Simulation summary

Task: estimate the r2SCAN+rVV10 result for GaTe (gallium telluride) (P-3m1).
Answer: mass per unit volume 5.38 g/cm³ and atomization energy per atom 3.18 eV per atom
In the lab, GaTe (monoclinic, C2/m) shows a density of 5.44 g/cm³.